When zinc-blende GaP in F-43m (+0.8% biaxial strain in the (001) plane) is calculated with DFT (r2SCAN), the hole effective mass (harmonic mean over directions) is 0.221 m_0, the E(ε) − E(0) is 1.210 meV/atom and the mean in-plane normal stress in the tension-positive convention is 1.191 GPa. Measurements on unstrained GaP (F-43m) find a hole mass of 0.6 m_e (single value).
We ran DFT (r2SCAN) on tetragonal BaO2 in I4/mmm (at 2.5 GPa) and found that its hole effective mass (harmonic mean over directions) is 3.005 m_0.
We ran MS2 on CdMg₂N₂ in P3̄m1 (remark: doubtful) and found that its hole effective mass (harmonic mean over directions) is 1.221 m_0.
When K₂TiWO₆ in R3m is calculated with DFT (PBE) (remark: doubtful), the hole effective mass (harmonic mean over directions) is 1.530 m_0.
When ordered Ba₀.₅Sr₀.₅ZrO₃ in P4/mmm (+1.5% biaxial strain in the (001) plane) is calculated with DFT (PBE) (remark: doubtful), the hole effective mass (harmonic mean over directions) is 1.253 m_0.
We ran PW91 on GaBP₂ in P4̄m2 and found that its hole effective mass (harmonic mean over directions) is 0.261 m_0.
When ordered AlP₀.₂₅As₀.₅Sb₀.₂₅ in Cm is calculated with DFT (PBEsol), the hole effective mass (harmonic mean over directions) is 0.243 m_0.
We ran DFT (PBE) on BiSbS₃ in C2 (+3.6% biaxial strain in the (100) plane) and found that its hole effective mass (harmonic mean over directions) is 1.173 m_0, its E(ε) − E(0) is 7.269 meV/atom and its mean in-plane normal stress in the tension-positive convention is 1.147 GPa.
We ran DFT (PBEsol) on ordered In₀.₅Al₀.₅P in P3m1 (-0.8% biaxial strain in the (0001) plane) and found that its hole effective mass (harmonic mean over directions) is 0.295 m_0, its shear modulus (VRH average) is 37.06 GPa, its VRH-averaged elastic modulus E is 96.18 GPa, its C11 is 132.8 GPa and its C12 is 57.56 GPa.
When aluminium arsenide (-0.8% biaxial strain in the (110) plane) is calculated with DFT (r2SCAN), the hole effective mass (harmonic mean over directions) is 0.271 m_0, the E(ε) − E(0) is 1.553 meV/atom and the mean in-plane normal stress in the tension-positive convention is -1.321 GPa.
When SrPbZrSnO₆ in I4̄ is calculated with DFT (PBE) (remark: doubtful), the hole effective mass (harmonic mean over directions) is 2.000 m_0.
We ran DFT (LDA) on SrMg₂N₂ in P3̄m1 (+1.6% biaxial strain in the (0001) plane, other dimensions held) and found that its hole effective mass (harmonic mean over directions) is 0.425 m_0, its E(ε) − E(0) is 5.580 meV/atom and its mean in-plane normal stress in the tension-positive convention is 4.008 GPa.
We ran DFT (PBEsol) on LaScO3 in P3m1 and found that its hole effective mass (harmonic mean over directions) is 1.871 m_0.
We ran revPBE on w-boron nitride in P6₃mc (+0.75% shear strain between [11-20] and [0001]) and found that its hole effective mass (harmonic mean over directions) is 0.698 m_0, its E(ε) − E(0) is 0.349 meV/atom and its shear stress σs is 2.496 GPa.
We ran LDA (VWN) on SnPtS₄ in P2/m and found that its hole effective mass (harmonic mean over directions) is 0.452 m_0.
When Al₂BP₃ in I4̄m2 (+0.5% uniaxial strain along [100]) is calculated with DFT (r2SCAN), the hole effective mass (harmonic mean over directions) is 0.346 m_0.